Compound  Space group  Theory  Result
CaCu5-type YCu5  -  r²SCAN  cell volume (6 atoms) 87.12 Å³
orthorhombic ScIn3AlN5  #44  r²SCAN  cell volume V 285.0 Å³; number of formula units Z 2
orthorhombic YCoH4  #63  r²SCAN  unit-cell volume 197.3 Å³; number of formula units Z 4
tetragonal Cs2CuBiBr6  #123  GGA-PBEsol  volume of the unit cell (10 atoms) 336.2 Å³
hexagonal Ta2NbSn3Se6  #189  MACE-MPA-0 (machine-learned potential)  unit cell volume (12 atoms) 290.1 Å³
tetragonal Fr2RbBiH2F4  #139  HSE  unit cell volume (Z = 2) 489.8 Å³; volume per atom 24.49 Å³
cubic Ni7Si  #212  r²SCAN  unit cell volume 334.7 Å³; number of atoms in the cell 32; volume per atom 10.46 Å³
monoclinic In2Al5  #12  DFT-LDA  unit-cell volume 263.2 Å³; number of formula units Z 2
Cu3SnBr2F6  C2/m  r2SCAN+U  cell volume 462.7 Å³; number of formula units Z 2
tetragonal PbSnZnS3  #107  MS-PBEl  conventional cell volume 292.4 Å³; number of formula units Z 2
tetragonal LiSr2CuO4  #123  HSE  volume of the conventional unit cell (8 atoms) 105.2 Å³; volume per atom 13.15 Å³
B8 AlAs  -  r2SCAN+rVV10  cell volume V 71.80 Å³; number of atoms in the cell 4
beta1-Cu3Al  #225  GGA-PBEsol  volume of the unit cell 193.7 Å³; number of formula units Z 4; volume per atom 12.11 Å³
trigonal Te  -  r2SCAN+rVV10  conventional cell volume 102.8 Å³; number of atoms in the cell 3
alpha-MnTe  P63/mmc  r²SCAN  volume of the conventional unit cell (4 atoms) 97.88 Å³; volume per atom 24.47 Å³
cubic CaLa3H8  #221  r²SCAN  cell volume (Z = 1) 176.3 Å³
NbVBr6  P-31m  DFT-LDA  unit cell volume (8 atoms) 204.8 Å³
rhombohedral CdSnO3  #155  GGA-PBEsol  unit cell volume (hexagonal axes) 388.9 Å³; number of formula units Z 6
monoclinic Sc6AsS5  #12  r²SCAN  unit cell volume 435.6 Å³; number of formula units Z 2; volume per atom 18.15 Å³
L12 Ni3Ge  Pm-3m  SevenNet-l3i5 (machine-learned potential)  volume of the conventional unit cell 45.38 Å³; number of formula units Z 1
tetragonal Au2AgAl  #123  GGA-PBEsol  volume of the conventional unit cell 65.19 Å³; number of atoms in the cell 4
tetragonal ordered SrS0.25Se0.75  #123  r²SCAN  unit cell volume 241.1 Å³; number of atoms in the cell 8
tetragonal Fe2GeO5  #141  PBE+U  conventional cell volume 399.7 Å³; number of atoms in the cell 32
tetragonal Li3PS4  #121  GGA-PBE  cell volume V (Z = 2) 319.9 Å³
tetragonal TaTiP2  #123  DFT-LDA  unit-cell volume (4 atoms) 60.31 Å³; volume per atom 15.08 Å³
orthorhombic ordered K0.6Na0.4I  #71  SevenNet-l3i5 (machine-learned potential)  unit cell volume (20 atoms) 836.5 Å³; volume per atom 41.83 Å³
Mg15Ti16RuO48  R3  r²SCAN  cell volume (hexagonal axes, 240 atoms) 2448 Å³; volume per atom 10.20 Å³
hexagonal TiN  #194  MEAM (force field)  unit cell volume 77.50 Å³; number of formula units Z 4
orthorhombic TaRuPtNi  #47  r²SCAN  unit-cell volume (Z = 1) 56.18 Å³
monoclinic BaCuSiTe3  #7  r2SCANh  conventional cell volume 770.2 Å³; number of atoms in the cell 24
monoclinic Ag2CuIn4  #12  PET-MAD-S 1.6 (machine-learned potential)  unit cell volume 296.1 Å³; number of atoms in the cell 14
monoclinic Mg2V3O8  #12  HSE  unit cell volume 265.7 Å³; number of atoms in the cell 26